Simulation summary

yttrium silicide (Y5Si3) (I4/mcm, No. 140) by r²SCAN => formation energy -0.71 eV atom⁻¹
cesium scandium uranium oxide (Cs2ScU3O12) (R-3m, No. 166) by r²SCAN => formation energy -3.08 eV atom⁻¹
zirconium rhodium silicide (ZrRh2Si2) (P2_1/m, No. 11) by r²SCAN => formation energy -1.00 eV atom⁻¹
Ag3CuIn3 (P63/mmc) by rev-vdW-DF2 (remark: doubtful: it includes the strain energy of another functional's geometry) => formation energy 0.04 eV atom⁻¹
strontium lanthanum gallium oxide (Sr2LaGaO5) (Fmmm, No. 69) by r²SCAN => formation energy -2.98 eV atom⁻¹
zirconium vanadium niobium antimonide (ZrVNbSb) (I4/mmm, No. 139) by PBEsol => formation energy -0.18 eV atom⁻¹
barium strontium silicide (BaSrSi) (Pnma, No. 62) by r²SCAN => formation energy -0.41 eV atom⁻¹
Mg2SiB48C2 (C222, No. 21) by r²SCAN => formation energy -0.10 eV atom⁻¹
Pb2YSbO6 (C2/m) by r²SCAN => formation energy -2.06 eV atom⁻¹
NaIF2 (P6_3/mmc, No. 194) by PET-MAD-S 1.6+D3(BJ) (machine-learned potential) => formation energy -1.99 eV atom⁻¹
Sc3Pd (Pnma) by r²SCAN => formation energy -0.46 eV atom⁻¹
Ag2HgGeSe3Te (Cm, No. 8) by rev-vdW-DF2 (remark: doubtful: it includes the strain energy of another functional's geometry) => formation energy -0.11 eV atom⁻¹
La-Zn-Al compound LaZnAl (P4/nmm, No. 129) by PET-OMAD-S (machine-learned potential) => formation energy -0.41 eV atom⁻¹
GaCr4Se8 (F-43m) by r²SCAN => formation energy -0.78 eV atom⁻¹
RaBeSiS4 (I222, No. 23) by r²SCAN => formation energy -1.44 eV atom⁻¹
UB2C (Pmma, No. 51) by PET-MAD-S 1.6 (machine-learned potential) => formation energy -0.52 eV atom⁻¹
manganese ruthenium germanide (MnRuGe) (P-62m, No. 189) by r²SCAN => formation energy -0.33 eV atom⁻¹
silver iron selenide (AgFeSe2) (Ibam, No. 72) by r²SCAN => formation energy -0.33 eV atom⁻¹
Ir-In compound IrIn2 (I4/mcm, No. 140) by vdW-DF-cx => formation energy -0.14 eV atom⁻¹
Ca2Ge2Bi (P4/mbm, No. 127) by r2SCAN+rVV10 => formation energy -0.67 eV atom⁻¹
rubidium zinc indium bromide (RbZnIn2Br5) (I4/mcm, No. 140) by r2SCAN+rVV10 => formation energy -1.13 eV atom⁻¹
Mn-Co-Ir compound MnCoIr2 (I4/mmm, No. 139) by r²SCAN => formation energy -0.17 eV atom⁻¹
Li-Mg-Y-Ag compound LiMgYAg (Pmm2, No. 25), 2/2 SL by HSE06 (remark: doubtful: it relaxed to a cell whose proportions differ from the given one's by over 8%) => formation energy -0.12 eV atom⁻¹
SrGaAlTe4 (P4/nbm) by r2SCAN+rVV10 => formation energy -0.94 eV atom⁻¹